Q: What does DFT-LDA give for CuAuK2Te2 (space group C2/m, no. 12)?
A: The formation energy is -0.45 eV per atom.

Task: estimate the BLYP result for RhCo2Fe (space group C2/m, no. 12) (remark: doubtful: it includes the strain energy of another functional's geometry).
Answer: formation energy 0.10 eV per atom

Task: estimate the r²SCAN result for Yb2LaN3 (space group R-3m, no. 166).
Answer: formation energy -1.51 eV per atom

Task: estimate the LAK result for Pd2CaP2 (space group P4/mmm, no. 123).
Answer: formation energy -0.78 eV per atom

Task: estimate the r2SCAN+rVV10 result for PuLiNa2Br6 (space group R3, no. 146).
Answer: formation energy -1.81 eV per atom

Q: What does r²SCAN give for Sn2Ag5 (space group C2/c, no. 15)?
A: The formation energy is 0.06 eV per atom.

Q: What does HSE give for WTaTi2N2 (space group P4mm, no. 99)?
A: The formation energy is -0.55 eV per atom.

Task: estimate the GGA-PBEsol result for WNb2AlC2 (space group P3m1).
Answer: formation energy -0.40 eV per atom